Simulation summary

With r2SCAN, we obtain for tetragonal CsK4 in I4/mmm a unit cell volume of 906.8 Å³ and a number of formula units Z of 2.

Calculations on tetragonal ordered Sn0.25Si0.75O2 in P-4m2 with rigid-ion Morse (force field) yield a cell volume (12 atoms) of 235.2 Å³ and a volume per atom of 19.60 Å³.

Calculations on monoclinic potassium ammonozincate in P2_1/c with r2SCAN yield a cell volume (Z = 4) of 648.0 Å³.

Calculations on tetragonal Au2AgZn in P4mm with AM05 yield a unit cell volume (4 atoms) of 64.09 Å³.

Calculations on hexagonal germanous chloride in P6_2 with rev-vdW-DF2 yield a volume of the conventional unit cell (Z = 3) of 271.2 Å³ and a volume per atom of 30.13 Å³.

With PET-MAD-S 1.6 (machine-learned potential), we obtain for B32 lithium aluminide a unit cell volume of 254.3 Å³, a number of atoms in the cell of 16 and a volume per atom of 15.90 Å³.

With SevenNet-0 (machine-learned potential), we obtain for C-type yttrium sesquioxide a volume of the conventional unit cell of 1226 Å³ and a number of formula units Z of 16.

Calculations on hexagonal WO3 in P6/mmm with r2SCAN+SOC yield a unit-cell volume (Z = 3) of 178.9 Å³.

Calculations on monoclinic Al7Sn3 in C2/m with r2SCAN yield a unit cell volume of 390.2 Å³, a number of atoms in the cell of 20 and a volume per atom of 19.51 Å³.

With PBE+D3(BJ), we obtain for monoclinic In2TeSe in Cm a cell volume of 776.1 Å³, a number of formula units Z of 6 and a volume per atom of 32.34 Å³.

Calculations on trigonal HfZr2S6 in P-3m1 with r2SCAN yield a conventional cell volume of 175.2 Å³, a number of formula units Z of 1 and a volume per atom of 19.46 Å³.

With PBEsol, we obtain for monoclinic Pd10ZnIn in C2/m a volume of the conventional unit cell (Z = 2) of 354.8 Å³ and a volume per atom of 14.78 Å³.